| compound | space group | theory | remark | result |
|---|---|---|---|---|
| SnPtS₂Te₂ | No. 156 | rev-vdW-DF2 | - | conventional cell volume (Z = 1) 152.4 Å³; volume per atom 25.41 Å³ |
| PbCaSn₂O₆ | No. 121 | MACE-MPA-0 (machine-learned potential) | - | unit cell volume 268.9 Å³; number of formula units Z 2; volume per atom 13.45 Å³ |
| Mo₄S₅Te₃ | No. 6 | PBE+D3(BJ) | - | unit cell volume 237.2 Å³; number of formula units Z 1; volume per atom 19.77 Å³ |
| PtCrO₂ | No. 166 | DFT (LDA) | not the ground state | unit cell volume (hexagonal axes) 128.0 Å³; number of formula units Z 3; volume per atom 10.67 Å³ |
| MgNi₃ | No. 194 | SevenNet-l3i5 (machine-learned potential) | - | cell volume V 96.96 Å³; number of formula units Z 2 |
| Fe₆Al₃InSi₆ | No. 1 | SevenNet-0 (machine-learned potential) | - | volume of the unit cell 202.3 Å³; number of atoms in the cell 16 |
| V₂CH | No. 164 | DFT (r2SCAN) | - | unit cell volume 33.48 Å³; number of atoms in the cell 4 |
| ScY₂Al₃N₆ | No. 156 | MACE-MPA-0 (machine-learned potential) | - | unit cell volume (12 atoms) 165.9 Å³ |
| K2NiF4-type K₂MgF₄ | - | rev-vdW-DF2 | - | unit cell volume 209.3 Å³; number of atoms in the cell 14 |
| Sn3Ge | P-4m2 | DFT (PBE) | - | unit cell volume (4 atoms) 132.8 Å³; volume per atom 33.19 Å³ |
| W2MoGeSi5 | Cm | DFT (PBEsol) | - | unit cell volume (Z = 2) 244.6 Å³; volume per atom 13.59 Å³ |
| ScCI | No. 12 | r²SCAN+rVV10 | - | unit cell volume (Z = 4) 257.8 Å³ |
| WTiSe₃Te | No. 156 | rev-vdW-DF2 | - | unit cell volume (Z = 1) 133.8 Å³ |
| Ce2O3 | P-3m1 | DFT (r2SCAN) | - | volume of the conventional unit cell (5 atoms) 76.49 Å³; volume per atom 15.30 Å³ |
| W₄AlGe | No. 97 | DFT (PBEsol) | - | volume of the conventional unit cell (12 atoms) 180.8 Å³ |
| TiNb₂S₄ | No. 58 | DFT (PBEsol) | - | volume of the conventional unit cell (14 atoms) 233.2 Å³ |